Simulation summary

formula, space group, functional, energy of the lowest bright exciton [eV]
Cs2PdH4, P42/mnm, HSE06+BSE, 3.075